Simulation summary

## Ti4FeRh (space group P4/mmm)
AM05 results
energy of formation: -0.4 eV per atom